Calculated properties

With r2SCAN+U, we obtain for MnPdO4 (P21/c) a shear modulus of 116 GPa, a Young's modulus of 296 GPa, a Poisson ratio of 0.27, a density of 6.33 g/cm³, a hydrostatic bulk modulus of 216 GPa and a universal anisotropy index of 1.2.

With r²SCAN, we obtain for InHfTaO6 (P-31c) a quadrupole coupling size (Hf) of 1418 MHz, a highest NQR line (Hf) of 304 MHz, a field gradient Vzz (Ta) of 13.7 ×10²¹ V/m², a field gradient's asymmetry (Ta) of 0.00, a quadrupole coupling size (Ta) of 1049 MHz and a highest NQR line (Ta) of 225 MHz.

As measured, Cd (P63/mmc) has a resistivity of 7.7 μΩ cm (273 to 373 K). Calculations on hcp cadmium metal (P63/mmc) with GGA-PBEsol yield a phonon-limited resistivity at 300 K of 9.8 μΩ cm.

Calculations on ThFe2Si2 (I4/mmm) with optB86b-vdW yield a density of states within about 0.2 eV of the Fermi level of 0.623 states/eV per atom.

With GGA-PBEsol, we obtain for ordered Sn0.25Ge0.75C2 (P3m1) a theoretical band gap of 0.00 eV.

Calculations on a S-site vacancy in KSnPS4 (P21/c) (4e site (0.13, 0.08, 0.93)) with HSE (remark: further charges may be stable) yield a transition level above valence band (+2/0) of 0.63 eV and a transition level below conduction band (+2/0) of 1.93 eV.

With HSE06 + SOC, we obtain for holes in Sr2Zr3O8 (C2/m) a Seebeck coefficient at 300 K (doping 1e+18 per cm³) of 688 μV/K, a Seebeck coefficient at 300 K (doping 1e+19 per cm³) of 490 μV/K, a Seebeck coefficient at 300 K (doping 1e+20 per cm³) of 295 μV/K and a Seebeck coefficient at 300 K (doping 1e+21 per cm³) of 126 μV/K.

Calculations on B2 OsAl with Ziman's formula (on r2SCAN's electron-phonon coupling, with PBEsol's spin-orbit correction) yield a rise of the phonon-limited resistivity with temperature at 300 K in r2SCAN, with any correction for spin-orbit coupling of 0.363 % per K.

With DFT-LDA, we obtain for titanium(II) sulfide (P63/mmc) (-0.8% biaxial strain parallel to (10-10)) a lowest optical phonon at the zone centre (negative if imaginary) of 266.1 cm⁻¹.

With r²SCAN, we obtain for BaPdIO6 (C2) a volume of 15.7 Å³/atom.

Calculations on cesium titanium trichloride (C2/m) with r2SCAN+U+rVV10 shifted to the HSE06 gap yield a theoretical onset above band gap of 0.39 eV, an onset of direct absorption at 10 per μm of 3.13 eV, a direct absorption at 589 nm of 0.00 per μm and an efficiency of an ideal solar cell 0.5 μm thick by direct absorption of 4.6 %.

With r²SCAN, we obtain for Ni5Pt4 (I4/mmm) a log moment slope with log volume of 1.01 and a hydrostatic bulk modulus of 219 GPa.

With r2SCAN+rVV10 with HSE06 band edges, we obtain for hexagonal InGaO3(0001) on a monoclinic MnPS3(001) substrate a valence offset (film less substrate) of -0.626 eV and a conduction offset (film less substrate) of -0.317 eV.

With r²SCAN, we obtain for SrCrN2 (P21/c) a mean Bader basin volume (Sr) of 17.8 Å³, a mean Bader basin volume (Cr) of 8.8 Å³ and a mean Bader basin volume (N) of 16.4 Å³.

Calculations on CaYS2 (P63/mmc) with r²SCAN yield an interband ε2 (3 eV) of 0.83 and an interband ε2 (5 eV) of 3.3.

Calculations on BaWF7 (P21/c) with r2SCAN+U yield a mean Bader charge (Ba) of 1.75 e, a mean Bader charge (W) of 3.19 e and a mean Bader charge (F) of -0.71 e.

Calculations on GdPdSn (Pnma) with r²SCAN yield a theoretical band gap with spin-orbit coupling of 0.00 eV.

Calculations on CaNi2(VO)2(PO4)4 (Pmc21) with r2SCAN+U (remark: the magnetic order is undecided) yield a net moment of 0.15 μB/atom.

Calculations on Ba7Cl2F12 (P-6) with r2SCAN, at 300 K with vibrations yield a volume at 300 K with vibrations by r2SCAN of 19.88 Å³ per atom.

With r²SCAN, we obtain for Y3CrAl3Ge2 (P-62m) an elastic constant (C11) of 159 GPa, an elastic constant (C12) of 39.2 GPa, an elastic constant (C13) of 52.9 GPa, an elastic constant (C33) of 177 GPa and an elastic constant (C44) of 86.2 GPa.

Calculations on Cu4Sn (I4/m) (+0.8% biaxial strain parallel to (001)) with HSE yield a density of states within about 0.2 eV of the Fermi level of 0.181 states/eV per atom, an energy relative to the unstrained cell of 0.780 meV/atom and a mean in-plane stress, positive in tension of 0.990 GPa.

With r²SCAN, we obtain for CrMnRhGe (F-43m) an electrons per atom (filled shells, Cr 3d) of 5.2, a band centre from the Fermi level (filled shells, Cr 3d) of -2.76 eV, an electrons per atom (filled shells, Mn 3d) of 5.5, a band centre from the Fermi level (filled shells, Mn 3d) of -3.47 eV, an electrons per atom (filled shells, Rh 4d) of 8.4 and a band centre from the Fermi level (filled shells, Rh 4d) of -3.56 eV.

Calculations on Sc3IrGa5 (Amm2) with r²SCAN yield an interband ε2 (0.5 eV) of 38, an interband ε2 (0.75 eV) of 25, an interband ε2 (1 eV) of 30, an interband ε2 (1.25 eV) of 27, an interband ε2 (1.5 eV) of 25 and an interband ε2 (2 eV) of 21.

Calculations on LaNi2Au3 (P6/mmm) with r²SCAN yield an interband ε2 (3 eV) of 11 and an interband ε2 (5 eV) of 5.1.

With r2SCAN+rVV10, we obtain for Nb2MoSb2AsTe4 (I-42m) a volume of 22.6 Å³/atom.

With HSE, we obtain for Ba2Al2O5 (P4/mmm) (at 10 GPa) (remark: doubtful: two programs disagree under PBEsol) a theoretical band gap of 2.66 eV.

With r2SCAN+U and HSE06, we obtain for BaLaMnNbO6 (P1) a strongest infrared line of 320 cm-1, a strongest infrared line's intensity of 1382 km/mol, a total infrared intensity of 11277 km/mol and a highest polar longitudinal frequency of 740 cm-1.

Calculations on Cs2K2ZnAs2 (R-3m) with SOGGA yield a lowest optical phonon at the zone centre (negative if imaginary) of 34.62 cm⁻¹.

Calculations on W2ZnS4 (Fd-3m) with GGA-PBEsol yield a Poisson's ratio (Hill average) of 0.400, a longitudinal speed of sound in a polycrystal of 4.697 km/s, a transverse speed of sound in a polycrystal of 1.921 km/s and an elastic Debye temperature of 249.8 K.

With r²SCAN, we obtain for La2Ni2Al (Immm) an energy of formation of -0.40 eV/atom.

With r2SCAN+rVV10, we obtain for MnNi6As (Fm-3m) a net moment of 0.86 μB/atom.

Calculations on ordered ZnSe0.125Te0.875 (P-42m) with N12 yield a hole mass (harmonic mean over directions) of 0.201 m_e.